Computed values

When Rb12O5F2 (C2/m) is calculated with r2SCAN+rVV10 shifted to the HSE06 gap, the refractive index at 589 nm (nearly perpendicular to the bc plane) is 1.79, the refractive index at 589 nm (along b) is 1.84 and the refractive index at 589 nm (at 6° from c) is 1.84.
We ran r2SCAN shifted to the HSE06 gap on Rb4P2S6·6H2O (P21/c, monoclinic) and found that its refractive index at 589 nm (at 56° from a) is 1.81, its refractive index at 589 nm (at 32° from c) is 1.87 and its refractive index at 589 nm (along b) is 1.87.
We ran r2SCAN shifted to the HSE06 gap on Cs2PmTbO4 (P2/m) and found that its refractive index at 589 nm (perpendicular to the ab plane) is 1.91, its refractive index at 589 nm (along b) is 1.97 and its refractive index at 589 nm (along a) is 1.98.
When CeYCu2O2Te2 (P4mm, tetragonal) is calculated with r2SCAN shifted to the HSE06 gap, the refractive index at 589 nm (across c) is 2.79 and the refractive index at 589 nm (along c) is 2.72.
When LaBiS3 (P21/m, monoclinic) is calculated with r2SCAN shifted to the HSE06 gap with spin–orbit coupling, the refractive index at 589 nm (at 24° from c) is 3.79, the refractive index at 589 nm (along b) is 3.79 and the refractive index at 589 nm (at 36° from a) is 3.93.
When tungsten difluoride dioxide (Cc, monoclinic) is calculated with r2SCAN+rVV10 shifted to the HSE06 gap, the refractive index at 589 nm (perpendicular to the bc plane) is 1.84, the refractive index at 589 nm (along b) is 2.11 and the refractive index at 589 nm (along c) is 2.12.
When NaCaPuCl6 (P-31c, trigonal) is calculated with r2SCAN+rVV10 shifted to the HSE06 gap, the refractive index at 589 nm (across c) is 1.68 and the refractive index at 589 nm (along c) is 1.64.
We ran r2SCAN+rVV10 shifted to the HSE06 gap on Tl3Mg2PaSe6 (C2/m, monoclinic) and found that its refractive index at 589 nm (along b) is 3.02, its refractive index at 589 nm (along a) is 3.03 and its refractive index at 589 nm (perpendicular to the ab plane) is 3.28.
We ran r2SCAN shifted to the HSE06 gap on Zn2AsPO7 (Cm, monoclinic) and found that its refractive index at 589 nm (at 36° from c) is 1.75, its refractive index at 589 nm (along b) is 1.77 and its refractive index at 589 nm (at 52° from a) is 1.78.
We ran r2SCAN shifted to the HSE06 gap with spin–orbit coupling on SrAg2PbCl6 (R-3, rhombohedral) and found that its refractive index at 589 nm (across c) is 1.92 and its refractive index at 589 nm (along c) is 1.96.
When Tl3LaTm2Se6 (C2/m, monoclinic) is calculated with r2SCAN+rVV10 shifted to the HSE06 gap, the refractive index at 589 nm (along a) is 2.95, the refractive index at 589 nm (along b) is 2.95 and the refractive index at 589 nm (perpendicular to the ab plane) is 3.07.
When LaYTeO6 (P-31c, trigonal) is calculated with r2SCAN shifted to the HSE06 gap, the refractive index at 589 nm (across c) is 1.91 and the refractive index at 589 nm (along c) is 1.85.